SrN₂ (strontium diazenide) in I4/mmm, tetragonal was studied in r2SCAN+rVV10, where its cell volume (Z = 2) equals 91.14 Å³. Cd2Pd6B in Fm-3m was studied in mBEEF, where its unit-cell volume (Z = 4) equals 537.5 Å³ and its volume per atom equals 14.93 Å³. Ga₅PtSc₃ in P6̄2m, hexagonal was studied in SCAN+rVV10, where its cell volume V equals 153.2 Å³ and its number of formula units Z equals 1. orthorhombic perovskite sodium zinc fluoride was studied in DFT-r2SCAN, where its unit cell volume (Z = 4) equals 231.2 Å³. Al3NbO6 in P21/m was studied in DFT-r2SCAN, where its volume of the conventional unit cell (Z = 2) equals 205.0 Å³. Ba2UP2O10 in C2/m was studied in DFT-HSE06, where its conventional cell volume equals 477.0 Å³, its number of atoms in the cell equals 30 and its volume per atom equals 15.90 Å³. Within DFT-PBEsol, In₂Cs₃I₅ in C2/m, monoclinic is found to have a unit-cell volume (Z = 2) of 967.6 Å³. In₃ZnLaBa in P3m1, trigonal was studied in DFT-PBEsol, where its volume of the conventional unit cell (6 atoms) equals 171.8 Å³. DyTl₃Sb₂S₆ in C2/m, monoclinic was studied in r2SCAN+rVV10, where its conventional cell volume equals 613.4 Å³, its number of atoms in the cell equals 24 and its volume per atom equals 25.56 Å³. Within MACE-MPA-0+D3(BJ) (machine-learned potential), As₄SeO₇ in P1̄, triclinic is found to have a volume of the unit cell (Z = 2) of 407.9 Å³. Within DFT-r2SCAN, Zr2IrRu3 in R-3m is found to have a cell volume (hexagonal axes) of 297.1 Å³ and a number of atoms in the cell of 18. Within HSEsol, Cs4AuInSn3 in P1 is found to have a unit-cell volume of 446.1 Å³, a number of atoms in the cell of 9 and a volume per atom of 49.57 Å³. Within r2SCAN+D4, LiNbF₆ (lithium hexafluoroniobate) in R3̄, rhombohedral is found to have a unit cell volume (hexagonal axes) of 308.6 Å³ and a number of atoms in the cell of 24. (ClOF3)2(Cl2) in P-1 was studied in r2SCAN+rVV10, where its volume of the unit cell equals 205.1 Å³ and its number of formula units Z equals 1. Y₄P₃Bi in Pm3̄m, cubic was studied in DFT-r2SCAN, where its unit-cell volume (Z = 1) equals 201.3 Å³. Within DFT-r2SCAN, NiCoTi₄ in P4/mmm, tetragonal is found to have a volume of the conventional unit cell of 86.46 Å³ and a number of formula units Z of 1. Within DFT-r2SCAN, AlTlFr₂F₆ in Fm3̄m, cubic is found to have a cell volume V of 762.5 Å³ and a number of formula units Z of 4. TlHgCsCl₆ in P312, trigonal was studied in DFT-r2SCAN, where its cell volume V equals 319.2 Å³ and its number of formula units Z equals 1. PbB₂O₃F₂ in P3, trigonal was studied in r2SCAN+rVV10, where its volume of the unit cell equals 79.36 Å³ and its number of atoms in the cell equals 8. Within RPBE, KTP-type thallium titanyl phosphate is found to have a cell volume (Z = 8) of 960.0 Å³ and a volume per atom of 15.00 Å³. SiO₂ (silica) in I4/mmm, tetragonal was studied in BKS (force field), where its unit cell volume (24 atoms) equals 421.2 Å³. Fe₂Cu₄Y₂Sr₄O₁₅ in Fmmm, orthorhombic was studied in r2SCAN+U, where its unit cell volume equals 1313 Å³, its number of formula units Z equals 4 and its volume per atom equals 12.16 Å³. Within DFT-r2SCAN, AlMgF₅ in C2/c, monoclinic is found to have a volume of the conventional unit cell (Z = 4) of 313.0 Å³. Within r2SCAN+rVV10, Be₄ZnTe₅ in P2₁, monoclinic is found to have a unit cell volume (20 atoms) of 468.8 Å³. MoTi₂Ge₂Si₄ in C222, orthorhombic was studied in PET-OMAD-S (machine-learned potential), where its unit cell volume equals 254.4 Å³, its number of atoms in the cell equals 18 and its volume per atom equals 14.13 Å³. A15 V3Ge in Pm-3n was studied in SevenNet-0 (machine-learned potential), where its unit-cell volume equals 108.3 Å³ and its number of atoms in the cell equals 8. InGaK₂O₄ in P2/m, monoclinic was studied in vdW-DF3-opt2, where its unit cell volume equals 107.2 Å³ and its number of atoms in the cell equals 8. Within DFT-r2SCAN, Ni7AlAs2 in I4/mmm is found to have a volume of the unit cell of 245.6 Å³ and a number of formula units Z of 2. AlGa₃N₃P in Pm, monoclinic was studied in PET-MAD-S 1.6 (machine-learned potential), where its volume of the conventional unit cell equals 104.1 Å³ and its number of atoms in the cell equals 8. YAlSi2 in P-3m1 was studied in DFT-r2SCAN, where its cell volume V (Z = 2) equals 157.4 Å³ and its volume per atom equals 19.67 Å³. Within DFT-r2SCAN, Bi₃Cd₂Sr₄Sb in Cm, monoclinic is found to have a cell volume of 705.0 Å³ and a number of atoms in the cell of 20. GaRuNi₂Sc₄ in R3̄m, rhombohedral was studied in DFT-r2SCAN, where its unit cell volume (hexagonal axes) equals 399.1 Å³ and its number of atoms in the cell equals 24.